Calculated properties

Task: estimate the DFT (r2SCAN) result for LiCd4As3 [R-3m].
Answer: formation energy -0.29 eV/atom